{"formula": "HfCaSiGeO7", "sg": "P1, triclinic", "xc": "DFT (r2SCAN)", "formation enthalpy [eV/atom]": -3.09}
{"formula": "ZrFeIrIn", "sg": "F-43m", "xc": "DFT-PBEsol", "formation enthalpy [eV/atom]": -0.37}
{"formula": "PtNi14Sc6Si7", "sg": "R3m, rhombohedral", "xc": "DFT (r2SCAN)", "formation enthalpy [eV/atom]": -0.76}
{"formula": "Ta3ZrSi4Te4", "sg": "I4mm, tetragonal", "xc": "SOGGA11", "remark": "doubtful: it includes the strain energy of another functional's geometry", "formation enthalpy [eV/atom]": -0.56}
{"formula": "Pd2PtSn2", "sg": "Cmc21", "xc": "hybrid DFT (HSE06)", "remark": "doubtful: it includes the strain energy of another functional's geometry", "formation enthalpy [eV/atom]": -0.67}
{"formula": "Pa2TeS", "sg": "R-3m", "xc": "DFT (r2SCAN)", "formation enthalpy [eV/atom]": -1.25}
{"formula": "Co4Cu3LaO12", "sg": "Im-3, cubic", "xc": "r2SCAN+U", "formation enthalpy [eV/atom]": -1.36}
{"formula": "LBO (LiB3O5)", "xc": "rev-vdW-DF2", "formation enthalpy [eV/atom]": -2.54, "experiment": "formation enthalpy = -2335.9 kJ/mol (orthorhombic, 298 K)"}
{"formula": "AlC3N5", "sg": "Pnma, orthorhombic", "xc": "r2SCAN+rVV10", "formation enthalpy [eV/atom]": -0.31}
{"formula": "PdAu2Al2", "sg": "Cmc21", "xc": "DFT (r2SCAN)", "formation enthalpy [eV/atom]": -0.51}
{"formula": "ordered CuIn0.5Ga0.5Te2", "sg": "I-4, tetragonal", "xc": "WC", "remark": "doubtful: it includes the strain energy of another functional's geometry", "formation enthalpy [eV/atom]": -0.20}
{"formula": "RhCo2Fe", "sg": "Pnma, orthorhombic", "xc": "BLYP", "remark": "doubtful: it includes the strain energy of another functional's geometry", "formation enthalpy [eV/atom]": 0.11}
{"formula": "Sc2Ge2Se7", "sg": "C2/m, monoclinic", "xc": "vdW-DF", "formation enthalpy [eV/atom]": -0.72}
{"formula": "CuSbTe", "sg": "Pmn21", "xc": "MACE-MPA-0 (machine-learned potential)", "formation enthalpy [eV/atom]": -0.01}
{"formula": "ZnCuAgSiSe4", "sg": "I-4, tetragonal", "xc": "PET-OMat-S (machine-learned potential)", "formation enthalpy [eV/atom]": -0.37}
{"formula": "Ta2K3AsSe11", "sg": "Cc, monoclinic", "xc": "rev-vdW-DF2", "formation enthalpy [eV/atom]": -0.72}